Calculated properties

Crystal & Symmetry & Method & Bulk modulus [GPa] \\
\hline
intermetallic NiRhCu8 & P2/m & r2SCAN meta-GGA & 180 \\
NiGeAsO6 & P-31c & r²SCAN+U & 176 \\
intermetallic Hf3Ni6Zn2Ga & Immm & DFT (PBEsol) & 174 \\
Ta3Zn3C & Fd-3m & r2SCAN meta-GGA & 192 \\
rhodium tin sulfide (Rh2Sn3S3) & R-3 & r2SCAN meta-GGA & 104 \\
CaCo5 & P6/mmm & DFT (PBEsol) & 146 \\
SnBe2SiP4 & I-4 & r2SCAN meta-GGA & 88 \\
nickel tin germanide (Ni3SnGe) & P-6m2 & r2SCAN meta-GGA & 162 \\